Formula & Space group & System & Functional & Result \\
\hline
α-HIO3 & - & (001) surface, top layer O, then I & r²SCAN+rVV10 & isotropic surface stress f (tensile positive) 0.6 N/m \\
CN & Pnnm & at 600 K & DFT-r2SCAN & median phonon group velocity (heat-carrying modes, κ_max direction) 7.7 km s⁻¹; median relaxation time of heat-carrying phonons along the highest-κ direction 5.1 ps \\
tetragonal Mo2RuNi & I4/mmm, tetragonal & - & DFT-PBEsol & orientationally averaged ρλ figure of merit 7.555 10⁻¹⁶ Ω m²; (ρλ)_ab 6.868 10⁻¹⁶ Ω m²; bulk resistivity × MFP, c direction 9.444 10⁻¹⁶ Ω m²; polycrystalline Poisson's ratio ν (Hill average) 0.298; longitudinal wave velocity of the polycrystalline aggregate 6.554 km s⁻¹; vt (polycrystal) 3.513 km s⁻¹ \\
hexagonal Sr2CaAg6 & P6/mmm, hexagonal & - & DFT-r2SCAN & unscreened intraband plasma energy 5.21 eV; lowest principal unscreened plasma frequency 4.37 eV; energy of the lowest plasmon mode 4.04 eV; transparency window width above the plasmon energy 0.00 eV; Q_LSP (−ε′/ε″) at 633 nm 0.82; fraction of incident sunlight absorbed by an opaque specimen 33 % \\
rhombohedral SrPdH6 & R-3m, rhombohedral & - & DFT-HSE06 & absorption edge at α = 10 μm⁻¹ 3.637 eV; R(589 nm) 15.27 %; index of refraction at 589 nm 2.283; Im(ñ) at 589 nm 0.000; index of refraction at 193 nm 1.644; Im(ñ) at 193 nm 1.178 \\
alpha-O & C2/m & - & rev-vdW-DF2 & largest on-site spin moment 0.812 μ_B \\
orthorhombic MoO3(100)/tetragonal SnO(001) & - & - & r²SCAN+rVV10 & W_sep 0.74 J/m²; shortest interatomic distance across the interface 2.99 Å; interface dipole (ID) 2.53 eV \\
monoclinic Ba2B2O5 & P21/c, monoclinic & - & DFT-r2SCAN & magnetic moment per atom 0.0 μ_B/atom \\
tetragonal PbSc2O2 & I4/mmm, tetragonal & - & DFT-r2SCAN & E_form -2.7 eV atom⁻¹ \\
monoclinic YLu2F3Br6 & C2/m, monoclinic & +0.5% strain applied along the [001] axis & r²SCAN+D3(BJ) & lowest optical phonon frequency at Γ (imaginary shown as negative) 41.09 1/cm \\
monoclinic GeSeTe & C2/m, monoclinic & freestanding sheet, 2 layers thick & rVV10 & electron work function 5.0 eV \\
cubic Y3S4 & I-43d, cubic & - & r²SCAN+rVV10 & volumetric mass density 4.60 g/cm^3; formation energy with respect to competing phases 84 meV atom⁻¹; atomization energy per atom 5.94 eV atom⁻¹; electronic density of states at the Fermi level N(EF) 0.62 per eV per atom \\